Calculated properties

crystal & space group & method & result \\
\hline
La$_{4}$Pt$_{3}$Sn & Pmm2 & DFT (r2SCAN) & volume 27.0 Å³ per atom \\
POBr$_{2}$F & Pnma & HSE06+D3 & magnetic moment 0.00 μB per atom \\